Computed values

Within r2SCAN meta-GGA, Au2Be (space group I4/mmm) is found to have a volume of the conventional unit cell of 86.04 Å³, a number of formula units Z of 2 and a volume per atom of 14.34 Å³.

Within r²SCAN+D3(BJ), SbSe (space group C2/m) is found to have a volume of the conventional unit cell of 233.8 Å³ and a number of formula units Z of 4.

Within optPBE-vdW, MgSc2GeO6 (space group P-6m2) is found to have a volume of the conventional unit cell of 115.0 Å³, a number of formula units Z of 1 and a volume per atom of 11.50 Å³.

Within GGA-PBE, KNbO3 (space group R-3) is found to have a volume of the conventional unit cell (hexagonal axes, Z = 6) of 475.7 Å³.

MnTi4N5 (space group I4/mmm) was studied in r2SCAN meta-GGA, where its volume of the conventional unit cell (Z = 2) equals 189.4 Å³.

Within PBE+D3(BJ), CdZnBr4 (space group C2/m) is found to have a volume of the conventional unit cell of 325.2 Å³, a number of atoms in the cell of 12 and a volume per atom of 27.10 Å³.

Within GGA-PBEsol, orthorhombic CaCl2 (space group Pnnm) is found to have a volume of the conventional unit cell of 165.9 Å³ and a number of atoms in the cell of 6.

Within AM05, Al2CO (space group I-42d) is found to have a volume of the conventional unit cell (Z = 4) of 180.4 Å³ and a volume per atom of 11.28 Å³.

Pb2Cd(BO3)2 (space group C2/m) was studied in r2SCAN meta-GGA, where its volume of the conventional unit cell equals 283.4 Å³ and its number of atoms in the cell equals 22.

Within r2SCAN meta-GGA, GeSi3O8 (space group P-4) is found to have a volume of the conventional unit cell of 180.2 Å³ and a number of formula units Z of 1.

Within r2SCAN meta-GGA, L12 Cu3Au (space group Pm-3m) is found to have a volume of the conventional unit cell (4 atoms) of 52.08 Å³ and a volume per atom of 13.02 Å³.

ZrCu4Al (space group F-43m) was studied in MS-B86bl, where its volume of the conventional unit cell (Z = 4) equals 331.1 Å³ and its volume per atom equals 13.80 Å³.

Within r²SCAN+rVV10, Na3NpSb3Se8 (space group R-3m) is found to have a volume of the conventional unit cell (hexagonal axes, 45 atoms) of 1219 Å³.

Zr8C3N2 (space group C2/m) was studied in r2SCAN meta-GGA, where its volume of the conventional unit cell equals 407.2 Å³, its number of atoms in the cell equals 26 and its volume per atom equals 15.66 Å³.

Within PET-OMat-S (machine-learned potential), VWO5 (space group Pmm2) is found to have a volume of the conventional unit cell of 186.9 Å³ and a number of formula units Z of 2.

MgZrNi2In (space group Cmmm) was studied in PET-OMat-S (machine-learned potential), where its volume of the conventional unit cell equals 339.9 Å³ and its number of atoms in the cell equals 20.